K(H2)(SH) (Pmc21, No. 26) / r2SCAN + spin-orbit coupling / valence spin splitting 0.00 meV / conduction spin splitting 0.00 meV
Cs3Sr2PaSe6 (C2/m) / r2SCAN + spin-orbit coupling / valence spin splitting 0.00 meV / valence spin splitting coefficient α 0.00 eV Å / conduction spin splitting 0.00 meV / conduction spin splitting coefficient α 0.00 eV Å
Cs2BaCdI6 (Fm-3m) / r2SCAN + spin-orbit coupling / valence spin splitting 0.00 meV / valence spin splitting coefficient α 0.00 eV Å / conduction spin splitting 0.00 meV / conduction spin splitting coefficient α 0.00 eV Å